* cubic HfC(100)/rhombohedral RbPrSe$_{2}$(10-14): r2SCAN+rVV10 minimum interfacial distance 2.72 Å, interface dipole barrier 0.378 eV
* Ta$_{3}$Zr$_{2}$Ge$_{4}$ in P2$_{1}$/c: DFT-r2SCAN elastic stiffness constant C$_{46}$ -1.1 GPa